Calculated properties

| Crystal | Symmetry | Functional | Result |
|---|---|---|---|
| rhombohedral Al12Pd6Ca | R-3m | r2SCAN meta-GGA | states at the Fermi level per eV per atom of its element (Ca 3d) 0.11; states at the Fermi level per eV per atom of its element (Pd 4d) 0.089; states at the Fermi level per eV per atom of its element (Al 3p) 0.20 |
| La4Sb2AsSe | P2/m | r2SCAN+rVV10 | states at the Fermi level per eV per atom of its element (Se 4p) 0.039 |
| orthorhombic In4IrS | Imma | r2SCAN meta-GGA | states at the Fermi level per eV per atom of its element (Ir 5d) 0.27; states at the Fermi level per eV per atom of its element (In 5s) 0.049; states at the Fermi level per eV per atom of its element (In 5p) 0.25; states at the Fermi level per eV per atom of its element (S 3p) 0.19 |
| triclinic TaBiTe2 | P1 | r2SCAN+rVV10 | states at the Fermi level per eV per atom of its element (Bi 6s) 0.013; states at the Fermi level per eV per atom of its element (Bi 6p) 0.30; states at the Fermi level per eV per atom of its element (Ta 5d) 0.47; states at the Fermi level per eV per atom of its element (Te 5s) 0.009; states at the Fermi level per eV per atom of its element (Te 5p) 0.14 |
| tetragonal Cu2SrSi2 | I4/mmm | r2SCAN meta-GGA | states at the Fermi level per eV per atom of its element (Sr 4d) 0.30; states at the Fermi level per eV per atom of its element (Cu 3d) 0.12; states at the Fermi level per eV per atom of its element (Si 3p) 0.39 |
| CrPd4 | I4/m | r2SCAN meta-GGA | states at the Fermi level per eV per atom of its element (Cr 3d) 1.37; states at the Fermi level per eV per atom of its element (Pd 4d) 0.78 |
| rhombohedral Y2CTe | R-3m | r2SCAN meta-GGA | states at the Fermi level per eV per atom of its element (Y 4d) 0.093; states at the Fermi level per eV per atom of its element (C 2p) 0.037; states at the Fermi level per eV per atom of its element (Te 5s) 0.00; states at the Fermi level per eV per atom of its element (Te 5p) 0.087 |
| Cr3Co2N | P4132 | r2SCAN meta-GGA | states at the Fermi level per eV per atom of its element (Cr 3d) 0.53; states at the Fermi level per eV per atom of its element (Co 3d) 0.38; states at the Fermi level per eV per atom of its element (N 2p) 0.11 |
| YIn3Te4 | R-3m | r2SCAN+rVV10 | states at the Fermi level per eV per atom of its element (Y 4d) 0.094; states at the Fermi level per eV per atom of its element (In 5s) 0.19; states at the Fermi level per eV per atom of its element (In 5p) 0.11; states at the Fermi level per eV per atom of its element (Te 5s) 0.007; states at the Fermi level per eV per atom of its element (Te 5p) 0.14 |
| triclinic FeCoCa2O6 | P-1 | r2SCAN+U | states at the Fermi level per eV per atom of its element (Ca 3d) 0.001; states at the Fermi level per eV per atom of its element (Co 3d) 0.042; states at the Fermi level per eV per atom of its element (Fe 3d) 0.040; states at the Fermi level per eV per atom of its element (O 2p) 0.047 |
| orthorhombic ZrLaSe3 | Cmcm | r2SCAN+rVV10 | states at the Fermi level per eV per atom of its element (La 5d) 0.22; states at the Fermi level per eV per atom of its element (La 4f) 0.12; states at the Fermi level per eV per atom of its element (Zr 4d) 1.11; states at the Fermi level per eV per atom of its element (Se 4p) 0.052 |
| rhombohedral Ti8C4N | R-3m | r2SCAN meta-GGA | states at the Fermi level per eV per atom of its element (Ti 3d) 0.57; states at the Fermi level per eV per atom of its element (C 2p) 0.055; states at the Fermi level per eV per atom of its element (N 2p) 0.037 |
| La2Pd4InGe3 | P-4m2 | r2SCAN meta-GGA | states at the Fermi level per eV per atom of its element (La 5d) 0.78; states at the Fermi level per eV per atom of its element (La 4f) 0.090; states at the Fermi level per eV per atom of its element (Pd 4d) 0.30; states at the Fermi level per eV per atom of its element (In 5s) 0.061; states at the Fermi level per eV per atom of its element (In 5p) 0.46; states at the Fermi level per eV per atom of its element (Ge 4s) 0.038 |
| monoclinic Th2YRb3Te6 | C2/m | r2SCAN+rVV10 | states at the Fermi level per eV per atom of its element (Y 4d) 1.13; states at the Fermi level per eV per atom of its element (Th 6d) 1.62; states at the Fermi level per eV per atom of its element (Th 5f) 0.45; states at the Fermi level per eV per atom of its element (Te 5s) 0.004; states at the Fermi level per eV per atom of its element (Te 5p) 0.095 |
| tetragonal CuTiHf | P4/mmm | r2SCAN meta-GGA | states at the Fermi level per eV per atom of its element (Hf 5d) 0.33; states at the Fermi level per eV per atom of its element (Ti 3d) 0.56; states at the Fermi level per eV per atom of its element (Cu 3d) 0.063 |
| hexagonal Cu3Pt9B5 | P-62m | r2SCAN meta-GGA | states at the Fermi level per eV per atom of its element (Pt 5d) 0.18; states at the Fermi level per eV per atom of its element (Cu 3d) 0.10; states at the Fermi level per eV per atom of its element (B 2p) 0.13 |
| monoclinic ZrMn2Tl3Se6 | C2/m | r2SCAN+rVV10 | states at the Fermi level per eV per atom of its element (Tl 6s) 0.095; states at the Fermi level per eV per atom of its element (Tl 6p) 0.055; states at the Fermi level per eV per atom of its element (Mn 3d) 0.33; states at the Fermi level per eV per atom of its element (Zr 4d) 0.19; states at the Fermi level per eV per atom of its element (Se 4p) 0.39 |
| V2RuB2 | P4/mbm | r2SCAN meta-GGA | states at the Fermi level per eV per atom of its element (V 3d) 1.25; states at the Fermi level per eV per atom of its element (Ru 4d) 0.75; states at the Fermi level per eV per atom of its element (B 2p) 0.075 |
| beta-V4As3 | - | r2SCAN meta-GGA | states at the Fermi level per eV per atom of its element (V 3d) 0.64; states at the Fermi level per eV per atom of its element (As 4s) 0.005; states at the Fermi level per eV per atom of its element (As 4p) 0.089 |
| cubic Ir6Mg2B | Fm-3m | r2SCAN meta-GGA | states at the Fermi level per eV per atom of its element (Ir 5d) 0.83; states at the Fermi level per eV per atom of its element (B 2p) 0.31 |
| tetragonal Ga4PtIr3Sr2 | P-4m2 | r2SCAN meta-GGA | states at the Fermi level per eV per atom of its element (Sr 4d) 0.26; states at the Fermi level per eV per atom of its element (Ir 5d) 0.40; states at the Fermi level per eV per atom of its element (Pt 5d) 0.13; states at the Fermi level per eV per atom of its element (Ga 4s) 0.063; states at the Fermi level per eV per atom of its element (Ga 4p) 0.30 |
| monoclinic AuMnTe4 | P2/m | r2SCAN+rVV10 | states at the Fermi level per eV per atom of its element (Mn 3d) 0.24; states at the Fermi level per eV per atom of its element (Au 5d) 0.051; states at the Fermi level per eV per atom of its element (Te 5s) 0.008; states at the Fermi level per eV per atom of its element (Te 5p) 0.35 |
| tetragonal In5CoCe | P4/mmm | r2SCAN meta-GGA | states at the Fermi level per eV per atom of its element (Ce 5d) 0.33; states at the Fermi level per eV per atom of its element (Ce 4f) 0.85; states at the Fermi level per eV per atom of its element (Co 3d) 0.77; states at the Fermi level per eV per atom of its element (In 5s) 0.045; states at the Fermi level per eV per atom of its element (In 5p) 0.20 |
| monoclinic Zn3Pd6Mn | P2_1/m | r2SCAN meta-GGA | states at the Fermi level per eV per atom of its element (Mn 3d) 0.16; states at the Fermi level per eV per atom of its element (Pd 4d) 0.18; states at the Fermi level per eV per atom of its element (Zn 3d) 0.007 |
| Mg3AgAl3Ge2 | P-62m | r2SCAN meta-GGA | states at the Fermi level per eV per atom of its element (Ag 4d) 0.090; states at the Fermi level per eV per atom of its element (Al 3p) 0.27; states at the Fermi level per eV per atom of its element (Ge 4s) 0.061; states at the Fermi level per eV per atom of its element (Ge 4p) 0.23 |
| monoclinic InY6Ge2Se3 | C2/m | r2SCAN+rVV10 | states at the Fermi level per eV per atom of its element (Y 4d) 0.43; states at the Fermi level per eV per atom of its element (In 5s) 0.004; states at the Fermi level per eV per atom of its element (In 5p) 0.75; states at the Fermi level per eV per atom of its element (Ge 4s) 0.005; states at the Fermi level per eV per atom of its element (Ge 4p) 0.26; states at the Fermi level per eV per atom of its element (Se 4p) 0.041 |
| orthorhombic ordered V7W0.5Mo0.5 | Cmmm | r2SCAN meta-GGA | states at the Fermi level per eV per atom of its element (V 3d) 1.08; states at the Fermi level per eV per atom of its element (W 5d) 0.45; states at the Fermi level per eV per atom of its element (Mo 4d) 0.44 |
| SrMgAu4Zn2 | R-3m | r2SCAN meta-GGA | states at the Fermi level per eV per atom of its element (Sr 4d) 0.54; states at the Fermi level per eV per atom of its element (Au 5d) 0.057; states at the Fermi level per eV per atom of its element (Zn 3d) 0.005 |
| monoclinic GaPd5 | C2/m | r2SCAN meta-GGA | states at the Fermi level per eV per atom of its element (Pd 4d) 0.64; states at the Fermi level per eV per atom of its element (Ga 4s) 0.095; states at the Fermi level per eV per atom of its element (Ga 4p) 0.18 |
| trigonal Zn3Pt2Sc4 | P-3m1 | r2SCAN meta-GGA | states at the Fermi level per eV per atom of its element (Sc 3d) 0.90; states at the Fermi level per eV per atom of its element (Pt 5d) 0.13; states at the Fermi level per eV per atom of its element (Zn 3d) 0.015 |
| tetragonal Zn6PtPd | P4/mmm | r2SCAN meta-GGA | states at the Fermi level per eV per atom of its element (Pd 4d) 0.15; states at the Fermi level per eV per atom of its element (Pt 5d) 0.19; states at the Fermi level per eV per atom of its element (Zn 3d) 0.007 |
| monoclinic PdZrGe | P2_1/m | r2SCAN meta-GGA | states at the Fermi level per eV per atom of its element (Zr 4d) 0.48; states at the Fermi level per eV per atom of its element (Pd 4d) 0.14; states at the Fermi level per eV per atom of its element (Ge 4s) 0.007; states at the Fermi level per eV per atom of its element (Ge 4p) 0.11 |